Crystal & Space group & Theory & Mixing enthalpy with respect to P4/nmm CaMgSn and P4/nmm CaMgGe [meV atom⁻¹] \\
\hline
Ca4Mg4SnGe3 & I4mm & r2SCAN+SOC & 11.53 \\